Simulation summary

Within G0W0@r²SCAN, C15 HfNi2 (space group Fd-3m) is found to have a hot-electron lifetime at 2 eV (G0W0) of 3.5 fs, an inelastic mean free path (IMFP) of 2 eV electrons from G₀W₀ of 2.28 nm, an inelastic mean free path (IMFP) of 5 eV electrons from G₀W₀ of 0.7 nm, a G0W0 quasiparticle lifetime of holes 2 eV below the Fermi level of 4.8 fs and a hot-hole inelastic mean free path λ_h at 2 eV from one-shot GW of 1.0 nm.
D03 Ti3Nb was studied in G0W0@r²SCAN, where its hot-electron lifetime at 2 eV (G0W0) equals 3.95 fs, its inelastic mean free path (IMFP) of 2 eV electrons from G₀W₀ equals 1.4 nm, its inelastic mean free path (IMFP) of 5 eV electrons from G₀W₀ equals 0.5 nm, its G0W0 quasiparticle lifetime of holes 2 eV below the Fermi level equals 2.1 fs and its hot-hole inelastic mean free path λ_h at 2 eV from one-shot GW equals 0.6 nm.
Within G0W0@r²SCAN, ZnAl3 (space group Pm-3m) is found to have a hot-electron lifetime at 2 eV (G0W0) of 11.3 fs, an inelastic mean free path (IMFP) of 2 eV electrons from G₀W₀ of 19.0 nm, an inelastic mean free path (IMFP) of 5 eV electrons from G₀W₀ of 4.2 nm, a G0W0 quasiparticle lifetime of holes 2 eV below the Fermi level of 9.3 fs and a hot-hole inelastic mean free path λ_h at 2 eV from one-shot GW of 12.6 nm.